[r2SCAN+U] trigonal Ba4Mn5O18Rb2Te (space group P-3m1, no. 164): cell volume (Z = 1) = 431.4 Å³, volume per atom = 14.38 Å³
[r2SCAN] trigonal As2Ga3InSb2 (space group P3m1, no. 156): cell volume = 218.4 Å³, number of formula units Z = 1
[SevenNet-0 (machine-learned potential)] monoclinic In3Li5O4 (space group C2/m, no. 12): cell volume (24 atoms) = 346.8 Å³, volume per atom = 14.45 Å³
[PBEsol] monoclinic Au3Pt (space group C2/m, no. 12): cell volume = 131.7 Å³, number of formula units Z = 2
[HSE06] orthorhombic GeSc (space group Cmcm, no. 63): cell volume = 152.2 Å³, number of atoms in the cell = 8
[PBEsol] CuAlS2 (space group P3m1): cell volume (Z = 1) = 64.46 Å³
[PBEsol] V8CrRe (space group C2/m): cell volume = 257.0 Å³, number of formula units Z = 2
[r2SCAN+U+rVV10] monoclinic Cl4FeRb (space group P21/m, no. 11): cell volume = 345.6 Å³, number of atoms in the cell = 12
[PBEsol] Pd5CoSi2Ge (space group Pm): cell volume = 122.9 Å³, number of formula units Z = 1
[PBE] monoclinic AsGa4N3 (space group Cm, no. 8): cell volume (Z = 2) = 230.7 Å³
[r2SCANh] monoclinic Al16Cu16PoS15Se16 (space group C2, no. 5): cell volume (128 atoms) = 2592 Å³
[r2SCAN] rhombohedral CInY2 (space group R-3m, no. 166): cell volume (hexagonal axes, 12 atoms) = 274.8 Å³
[r2SCAN] rhombohedral Cu2GaIrSc4 (space group R-3m, no. 166): cell volume (hexagonal axes) = 415.4 Å³, number of atoms in the cell = 24
[PBE] NaCu4O4 (space group P-3m1): cell volume = 118.3 Å³, number of formula units Z = 1, volume per atom = 13.14 Å³
[RPBE] trigonal ordered Si0.5Ge0.5 (space group P3m1, no. 156): cell volume = 182.7 Å³, number of atoms in the cell = 8
[HSE06] delafossite AlCuO2 (space group R-3m, no. 166): cell volume (hexagonal axes, 12 atoms) = 119.5 Å³
[r2SCAN] monoclinic SmTl9 (space group C2/m, no. 12): cell volume = 586.2 Å³, number of atoms in the cell = 20
[PBE] rhombohedral GeSe2Sn (space group R3m, no. 160): cell volume (hexagonal axes) = 311.3 Å³, number of formula units Z = 3, volume per atom = 25.94 Å³
[GFN1-xTB (tight binding)] nevskite (BiSe): cell volume = 320.0 Å³, number of atoms in the cell = 12
[PBEsol] trigonal ordered Zn0.5Hg0.5Te (space group P3m1, no. 156): cell volume = 248.5 Å³, number of atoms in the cell = 8
[PBE] trigonal GeHfO8Si2 (space group P3m1, no. 156): cell volume (12 atoms) = 254.2 Å³
[r2SCAN] tetragonal CuPdSi2Y (space group I-4m2, no. 119): cell volume (10 atoms) = 163.1 Å³
[PBE] monoclinic MnO4V (space group C2/c, no. 15): cell volume = 304.1 Å³, number of formula units Z = 4
[r2SCAN+rVV10] monoclinic CeK2S4Y (space group P2/m, no. 10): cell volume = 213.8 Å³, number of formula units Z = 1